Within PET-OMat-S+D3(BJ) (machine-learned potential), Mg₄SSe₃ (space group No. 25) is found to have a volume per atom of 25 Å^3/atom.
Within PET-OMat-S (machine-learned potential), lithium indium telluride (space group No. 164) (-0.75% [112̄0] uniaxial strain) (remark: without LO-TO splitting) is found to have a highest phonon wavenumber at q = 0 (without LO–TO splitting) of 216 cm^-1.